Calculated properties

r2SCAN meta-GGA gives a dilute Nb solute in δ-AuSn [P63/mmc] (remark: it replaces Au) a heat of solution at saturation of 1.11 eV and a change of volume of -0.5 Å³ per solute atom.
r²SCAN with hybrid band edges gives the a-Ti₀.₈Hf₀.₂O₂/1L WSe₂ heterojunction (remark: a learned potential made the glass; this method failed its lab check) a hole barrier of 3.11 eV.
MACE-MPA-0 (machine-learned potential) predicts that Pb₂Ag₂Bi₂Se₃S₃ [Pm] has a volume of 27.5 Å³/atom.
r2SCAN meta-GGA gives Mg4Rh7Sb6 [Im-3m] a mean Bader basin volume (Mg) of 6.2 Å³, a mean Bader basin volume (Rh) of 20.5 Å³ and a mean Bader basin volume (Sb) of 23.2 Å³.
r2SCAN meta-GGA predicts that ZnPO3F [P-1] has an energy above hull of 0.0 meV/atom, a cohesive energy of 4.70 eV/atom and a density of 3.27 g/cm³.
r²SCAN+U predicts that 6H-strontium manganite has an electron mass (in the ab plane) of 6.7 m_e and an electron mass (along c) of 1.6 m_e.
r2SCAN meta-GGA predicts that Ga4P2AsSb [I-4] has a transverse speed of sound in a polycrystal of 3.143 km/s and an elastic Debye temperature of 365.6 K.
r²SCAN+rVV10 predicts that the PdTe₂/1L phosphorene contact has a unrelaxed work of separation of 0.340 J/m², a spacing of 3.336 Å, a work function of the contact of 4.801 eV and a change of vacuum level on adding the sheet of -0.020 eV.